MnMoN2 (P63/mmc) by optB88-vdW+SOC (remark: not the ground state) => net magnetic moment 4.92 μB/formula unit
TaHgO3 (#162) by r2SCAN+rVV10 => net magnetic moment 0.00 μB/formula unit
Sn3Te2Se (#36) by r2SCAN+rVV10 => net magnetic moment 0.00 μB/formula unit
La3Fe2NiZn (Amm2) by PBE => net magnetic moment 0.00 μB/formula unit
Hg3S2 (#12) by HSE06+D3 => net magnetic moment 0.00 μB/formula unit
CrMgF6 (#148) by PBEsol => net magnetic moment 2.0 μB/formula unit
LuCCl (C2/m) by r2SCAN+rVV10 => net magnetic moment 0.00 μB/formula unit
LiNi2Mn (#225) by WC => net magnetic moment 4.09 μB/formula unit